First-principles data

1. Ba1 Cl6 Mg2 (space group P-31m, #162): DFT (r2SCAN) total spin moment 0.00 μB per formula unit
2. Cd1 Cu2 O4 Sn1 (space group P-3m1, #164): PBE+D3(BJ) (remark: another spin order may be lower) total spin moment 0.66 μB per formula unit